DFT results

1. Cu2SiS3 (space group #44), temperature: 600, doping: 20: a constant relaxation time in r2SCAN with spin-orbit coupling CRTA Seebeck coefficient α at an n-type carrier density of 10²⁰ cm⁻³ and 600 K -207 uV/K, S (p-type, 10²⁰ cm⁻³, 600 K, constant τ) 255 uV/K